Simulation summary

We ran PET-MAD-S 1.6 (machine-learned potential) on Rb2Na2Pb4SbAs3 (space group Cm, no. 8) and found that its cell volume is 791.8 Å³, its number of formula units Z is 2 and its volume per atom is 32.99 Å³.
We ran r2SCAN+rVV10 on Zr2N2ICl (space group Pmmn) and found that its conventional cell volume is 262.4 Å³ and its number of formula units Z is 2.
We ran r2SCAN-L on SrPd2P4 (space group I4/mmm) and found that its cell volume V (Z = 2) is 275.5 Å³.
When BaPu2Cl8 (space group P-1, no. 2) is calculated with r2SCAN+rVV10, the unit-cell volume (Z = 1) is 281.9 Å³.